First-principles data

We ran MACE-MPA-0 (machine-learned potential) on WRu₂Ir in Cmcm and found that its unit cell volume (16 atoms) is 233.2 Å³ and its volume per atom is 14.57 Å³.

We ran DFT (PBE) on ZrMoCN in R3m and found that its unit cell volume (hexagonal axes) is 136.5 Å³ and its number of atoms in the cell is 12.